DFT results

Boltzmann equation in r2SCAN+rVV10 predicts that PbAl2Te4 in Pccn, orthorhombic (temperature: 300) has a BTE-calculated mean phonon thermal conductivity κ_ph at 300 K using the r²SCAN functional of 0.36 W m⁻¹ K⁻¹, a minimum over directions of the lattice thermal conductivity κ_l at 300 K from r2SCAN Boltzmann transport of 0.20 W m⁻¹ K⁻¹, a lattice thermal conductivity anisotropy ratio κ_max/κ_min at 300 K (BTE, r2SCAN) of 2.85, an average phonon broadening relative to mode frequency at 300 K from the BTE with the r2SCAN functional of 5.22 % and a coherence fraction κ_C/(κ_P + κ_C) at 300 K from r2SCAN BTE calculations of 35.10 %.
Boltzmann equation in r2SCAN+rVV10 gives GaGe2AsTe6 in R3 (temperature: 300) a BTE-calculated mean phonon thermal conductivity κ_ph at 300 K using the r²SCAN functional of 1.31 W m⁻¹ K⁻¹, a minimum over directions of the lattice thermal conductivity κ_l at 300 K from r2SCAN Boltzmann transport of 0.66 W m⁻¹ K⁻¹, a lattice thermal conductivity anisotropy ratio κ_max/κ_min at 300 K (BTE, r2SCAN) of 2.51, an average phonon broadening relative to mode frequency at 300 K from the BTE with the r2SCAN functional of 4.40 % and a coherence fraction κ_C/(κ_P + κ_C) at 300 K from r2SCAN BTE calculations of 11.00 %.
Boltzmann equation in r2SCAN+rVV10 gives Si2Te3 in P1 (temperature: 300) (remark: relaxed again to a b axis 6% shorter than its try's) a BTE-calculated mean phonon thermal conductivity κ_ph at 300 K using the r²SCAN functional of 0.81 W m⁻¹ K⁻¹, a minimum over directions of the lattice thermal conductivity κ_l at 300 K from r2SCAN Boltzmann transport of 0.43 W m⁻¹ K⁻¹, a lattice thermal conductivity anisotropy ratio κ_max/κ_min at 300 K (BTE, r2SCAN) of 2.54, an average phonon broadening relative to mode frequency at 300 K from the BTE with the r2SCAN functional of 1.20 % and a coherence fraction κ_C/(κ_P + κ_C) at 300 K from r2SCAN BTE calculations of 8.23 %.
Boltzmann equation in r2SCAN predicts that CoAlO3 in R3c, rhombohedral (temperature: 300, grain: 20) has a BTE-calculated mean phonon thermal conductivity κ_ph at 300 K using the r²SCAN functional of 60.34 W m⁻¹ K⁻¹, a minimum over directions of the lattice thermal conductivity κ_l at 300 K from r2SCAN Boltzmann transport of 56.29 W m⁻¹ K⁻¹, a lattice thermal conductivity anisotropy ratio κ_max/κ_min at 300 K (BTE, r2SCAN) of 1.22, an average phonon broadening relative to mode frequency at 300 K from the BTE with the r2SCAN functional of 0.39 %, a coherence fraction κ_C/(κ_P + κ_C) at 300 K from r2SCAN BTE calculations of 0.37 % and a mean phonon thermal conductivity κ_ph at 300 K and 20 nm grain size calculated with the r2SCAN functional of 13.4 W m⁻¹ K⁻¹.
Boltzmann equation in r2SCAN gives LaNb7O19 in P1, triclinic (temperature: 300) a BTE-calculated mean phonon thermal conductivity κ_ph at 300 K using the r²SCAN functional of 2.68 W m⁻¹ K⁻¹, a smallest principal value of the lattice thermal conductivity tensor at 300 K calculated with the r²SCAN functional of 1.68 W m⁻¹ K⁻¹, a κ_L,max/κ_L,min (r2SCAN, 300 K) of 2.4, a mean relative phonon linewidth at 300 K (r2SCAN) of 3.5 % and a coherence fraction κ_C/(κ_P + κ_C) at 300 K from r2SCAN BTE calculations of 29.17 %.
Boltzmann equation in r2SCAN gives LiSr2AgB2S6 in P21/c, monoclinic (temperature: 300) a BTE-calculated mean phonon thermal conductivity κ_ph at 300 K using the r²SCAN functional of 0.40 W m⁻¹ K⁻¹, a minimum over directions of the lattice thermal conductivity κ_l at 300 K from r2SCAN Boltzmann transport of 0.30 W m⁻¹ K⁻¹, a lattice thermal conductivity anisotropy ratio κ_max/κ_min at 300 K (BTE, r2SCAN) of 1.58, an average phonon broadening relative to mode frequency at 300 K from the BTE with the r2SCAN functional of 7.53 % and a coherence fraction κ_C/(κ_P + κ_C) at 300 K from r2SCAN BTE calculations of 59.58 %.
Boltzmann equation in r2SCAN+rVV10 predicts that AgMgGaTe3 in C2221 (temperature: 300) has a BTE-calculated mean phonon thermal conductivity κ_ph at 300 K using the r²SCAN functional of 1.80 W m⁻¹ K⁻¹, a minimum over directions of the lattice thermal conductivity κ_l at 300 K from r2SCAN Boltzmann transport of 1.44 W m⁻¹ K⁻¹, a lattice thermal conductivity anisotropy ratio κ_max/κ_min at 300 K (BTE, r2SCAN) of 1.41, a mode-averaged phonon linewidth normalized by frequency at 300 K in r2SCAN with van der Waals corrections of 2.4 % and a coherence fraction κ_C/(κ_P + κ_C) at 300 K from r2SCAN BTE calculations of 5.29 %.